Calculations on MgCa$_{2}$NAs (No. 123) with PET-OMat-S (machine-learned potential) yield a unit cell volume (Z = 1) of 97.61 Å³.
Calculations on Ga$_{5}$WTi$_{6}$ (No. 12) with r2SCAN yield a unit cell volume (24 atoms) of 373.2 Å³.
Calculations on C2H6N10O2 (P-1) with SevenNet-0+D3(BJ) (machine-learned potential) (remark: doubtful: it relaxed to a cell whose proportions differ from the given one's by over 8%) yield a unit cell volume (20 atoms) of 190.2 Å³.
Calculations on MnNiRhTa (No. 119) with HSE06 (remark: doubtful: it relaxed to a cell whose proportions differ from the given one's by over 8%) yield a unit cell volume of 113.6 Å³, a number of formula units Z of 2 and a volume per atom of 14.19 Å³.
Calculations on Al$_{2}$GaIn$_{2}$BAs$_{6}$ (No. 8) with SOGGA11 yield a unit cell volume (24 atoms) of 547.0 Å³.
With PET-MAD-S 1.6+D3(BJ) (machine-learned potential), we obtain for CdMgSSe (No. 156) a unit cell volume of 203.0 Å³ and a number of atoms in the cell of 8.
With r²SCAN+U, we obtain for Li5Fe7O12 (C2) a unit cell volume (Z = 2) of 435.8 Å³.
With rMS-RPBEl, we obtain for La2C2As4ClF (Pm) a unit cell volume (Z = 1) of 269.8 Å³.
With r2SCAN, we obtain for Al$_{2}$Sc$_{6}$O (No. 225) a unit cell volume (Z = 4) of 688.1 Å³.
Calculations on VCr$_{2}$Tl$_{3}$Se$_{6}$ (No. 12) with r2SCAN yield a unit cell volume of 566.9 Å³ and a number of formula units Z of 2.
With GFN1-xTB (tight binding), we obtain for Mo3S5Te (Cm) (remark: doubtful: it relaxed to a cell whose proportions differ from the given one's by over 8%) a unit cell volume (Z = 2) of 329.1 Å³.
With r²SCAN+rVV10, we obtain for Ba$_{3}$B$_{2}$Se$_{6}$ (No. 167) a unit cell volume (hexagonal axes) of 1948 Å³ and a number of atoms in the cell of 66.